La₂IrO₄ (lanthanum iridium oxide) in #139 / r²SCAN (remark: the magnetic order is undecided) / total magnetic moment per atom: 0.14 μ_B/atom
K₃NO₄ in #62, valence-band holes / HSE06 + spin-orbit coupling (remark: The holes are so heavy that they may hop rather than move in bands, which the calculation assumes) / thermopower S with 1e+18 carriers/cm³ at 300 K: 828 μV K⁻¹ / thermopower S with 1e+19 carriers/cm³ at 300 K: 629 μV K⁻¹ / thermopower S with 1e+20 carriers/cm³ at 300 K: 431 μV K⁻¹ / thermopower S with 1e+21 carriers/cm³ at 300 K: 230 μV K⁻¹
CsRb3Te2Cl8Br4 in P-4m2 / HSE / theoretical VBM–CBM gap: 2.99 eV
Ca₃NbN₃ (calcium niobium nitride) in #63 / r²SCAN / single-crystal elastic constant C44: 55.2 GPa / single-crystal elastic constant C55: 54.2 GPa / single-crystal elastic constant C66: 61.1 GPa